Simulation summary

Ti₂Si₂SeS [P4mm, tetragonal]
functional: r²SCAN
volume of the unit cell: 93.96 Å³
number of formula units Z: 1

Ba₂CeN₂ [C2/m, monoclinic]
functional: r²SCAN+rVV10
cell volume V: 503.6 Å³
number of atoms in the cell: 20

PtCrO₂ [C2/m, monoclinic]
functional: GGA-PBE
volume of the conventional unit cell: 90.09 Å³
number of atoms in the cell: 8

In₃GaP₄ [P4̄3m, cubic]
functional: PET-OMAD-S (machine-learned potential)
unit-cell volume: 192.2 Å³
number of atoms in the cell: 8

Mg₄SiSn [P4/mmm, tetragonal]
functional: rVV10
conventional cell volume: 144.1 Å³
number of formula units Z: 1
volume per atom: 24.02 Å³

Zn₅S₄Se [R3m, rhombohedral]
functional: PBEsol+D3
unit cell volume (hexagonal axes): 590.9 Å³
number of formula units Z: 3
volume per atom: 19.70 Å³

α-cristobalite SiO₂
functional: non-SCC DFTB (tight binding)
unit cell volume (12 atoms): 162.3 Å³
volume per atom: 13.53 Å³

AlGa₃P₂As₂ [Pm, monoclinic]
functional: GGA-PBEsol
volume of the unit cell (8 atoms): 171.3 Å³

ZrSi₂ [P6₂22, hexagonal]
functional: WC
volume of the conventional unit cell: 148.1 Å³
number of formula units Z: 3
volume per atom: 16.46 Å³

Ag₂In [P6₃/mmc, hexagonal]
functional: PET-MAD-S 1.6 (machine-learned potential)
conventional cell volume (6 atoms): 115.4 Å³
volume per atom: 19.23 Å³

Cd₄ZnS₅ [R3m, rhombohedral]
functional: r²SCAN+rVV10
volume of the unit cell (hexagonal axes): 715.5 Å³
number of formula units Z: 3

Fe3ScO6 [R3]
functional: GGA-PBE
unit-cell volume (hexagonal axes): 317.7 Å³
number of atoms in the cell: 30

Tl₂HgNpCl₆ [R3, rhombohedral]
functional: r²SCAN+rVV10
unit-cell volume (hexagonal axes): 1056 Å³
number of formula units Z: 3
volume per atom: 35.20 Å³

BaAu₂SnS₂Se₂ [C2, monoclinic]
functional: GGA-PBEsol
unit cell volume (16 atoms): 427.8 Å³

CaZnF₄ [I4₁/a, tetragonal]
functional: r²SCAN
unit cell volume: 303.4 Å³
number of atoms in the cell: 24

Li₂SnO₃ [Cmmm, orthorhombic]
functional: rigid-ion Morse (force field)
unit cell volume: 125.4 Å³
number of atoms in the cell: 12

Ca₄As₂ClBr [P2/m, monoclinic]
functional: HSE06
unit-cell volume: 223.3 Å³
number of formula units Z: 1
volume per atom: 27.91 Å³

Cs₂PdCl₆ [Fm3̄m, cubic]
functional: AM05
cell volume (36 atoms): 1048 Å³
volume per atom: 29.10 Å³

Fe₅Co₂Pd₃ [P4/mmm, tetragonal]
functional: GGA-PBE
volume of the conventional unit cell (Z = 1): 129.5 Å³
volume per atom: 12.95 Å³

HfTaGe [P4/nmm, tetragonal]
functional: r²SCAN
conventional cell volume: 109.1 Å³
number of formula units Z: 2

Y₃AsS₂ [P3̄m1, trigonal]
functional: PET-OMat-S (machine-learned potential)
volume of the unit cell (6 atoms): 133.9 Å³

Ca2LaGaS5 [P21/m]
functional: r²SCAN
unit-cell volume: 433.4 Å³
number of atoms in the cell: 18

AuInTe₂ [I4̄2d, tetragonal]
functional: PBEsol+D3(BJ)
unit-cell volume (Z = 4): 503.7 Å³
volume per atom: 31.48 Å³

Cu₃Al₅ [C2/m, monoclinic]
functional: optPBE-vdW
unit cell volume: 234.4 Å³
number of formula units Z: 2

Au₃As [Pm3̄m, cubic]
functional: r²SCAN
unit cell volume (4 atoms): 116.9 Å³

LiMnCrF6 [R3]
functional: r²SCAN
volume of the unit cell (hexagonal axes): 321.6 Å³
number of atoms in the cell: 27

BaSrPCl [R3m, rhombohedral]
functional: SG4
volume of the conventional unit cell (hexagonal axes, 12 atoms): 379.1 Å³
volume per atom: 31.59 Å³

Ta2NbP3 [P-6m2]
functional: PET-OMAD-S (machine-learned potential)
unit cell volume: 92.85 Å³
number of atoms in the cell: 6
volume per atom: 15.48 Å³

Ca₂Au₆GeSi [Pmmn, orthorhombic]
functional: r²SCAN
cell volume V (20 atoms): 431.2 Å³

C₄H₁₀N₂O₄ [P2₁2₁2₁, orthorhombic]
functional: SCAN+rVV10
cell volume: 603.1 Å³
number of formula units Z: 4

ilmenite-type ZnGeO3 [R-3]
functional: HSE06
unit cell volume (hexagonal axes, 30 atoms): 297.4 Å³
volume per atom: 9.914 Å³

BaPb₂S₃ [Pmmn, orthorhombic]
functional: r²SCAN+rVV10
conventional cell volume (Z = 2): 342.7 Å³